TlYGeS4 (space group P21/m) by r2SCAN+rVV10 → energy above the ground-state hull 1 meV/atom, cohesive energy per atom 4.47 eV atom⁻¹, ρ_calc 4.77 g cm⁻³, formation energy with SOC -1.153 eV atom⁻¹
RbYS2 (space group R-3m) by r2SCAN+rVV10 with HSE06 band edges → p-type doping limit above the VBM -0.07 eV, n-type doping limit below the CBM -0.93 eV
Tm2Ni2Sn (space group P4/mbm) by DFT-r2SCAN → plasma energy ħω_p along a 3.4 eV, plasma frequency ω_p along c 5.7 eV
double perovskite Sm2CoMnO6 by r2SCAN+U → volume 11.4 A^3/atom
YAlTeO6 (space group P-31c), yttrium monovacancy, at the allowed chemical potentials that minimize its formation energy by r2SCAN with HSE06 band edges → midgap formation energy 5.22 eV
KAu5 (space group P6/mmm) by DFT-r2SCAN → ε″ (interband, 3 eV) 9.2, ε″ (interband, 5 eV) 4.4
film of tetragonal AlInP2 (100) [zincblende (110)] on orthorhombic Ba2ZnAs2 (010) by r2SCAN+rVV10 → ideal work of separation 0.66 J m-2, shortest interatomic distance across the interface 2.87 Å, interface dipole Δ 2.17 eV
Ba5Ti4TaO15 (space group Cmmm) by r2SCAN+U → Ba 5d partial density of states at the Fermi level per eV per Ba atom 0.011, Ti 3d partial density of states at the Fermi level per eV per Ti atom 0.49, Ta 5d partial density of states at the Fermi level per eV per Ta atom 0.12, O 2p partial density of states at the Fermi level per eV per O atom 0.010
1L-HfSSe/1L-InSe by HSE06 with r2SCAN's spin-orbit shift → theoretical energy gap of InSe 2.39 eV, theoretical energy gap of HfSSe 1.41 eV
Rb2MnInI6 (space group P-1) by r2SCAN+U+rVV10 → size of the spin moment per manganese atom with spin-orbit interaction included 4.54 μB
Sc4PS2 (space group Cmcm), (130) surface by r2SCAN+rVV10 → surface energy per unit area 1.12 J m-2
CoFeBr6 (space group C2/m) by DFT-HSE06 → theoretical electronic band gap 0.10 eV
B20 MnSi (space group P213) by PBEsol+DMFT → largest local d moment surviving at long times in the paramagnet 0.798 μB, largest instantaneous d-shell moment m_inst 2.035 μB, ratio of the quasiparticle effective mass to the band mass 1.981
C2H9BKN (space group P21/c), S on N's site by r2SCAN+rVV10 with HSE06 band edges → unpaired-spin count for q = +1 0.00, unpaired-spin count for q = 0 1, unpaired-spin count for q = -1 0.00
SrCd4 (space group I4/mmm) by DFT-HSE06 → lowest Γ-point phonon frequency excluding acoustic modes (imaginary reported as negative) 51.66 cm^-1
Cu4Ti3S6 (space group P2_1/m), double counting: fixed, bands: r2scan, kelvin: 600 by r2SCAN+DMFT at 600 K with a fixed double counting, paramagnetic → E_g (DMFT, paramagnetic) 0.0 eV, largest dynamically screened local magnetic moment along a single axis in the paramagnetic phase (DMFT) 0.72 μB, largest equal-time local moment along one axis in DMFT 1.65 μB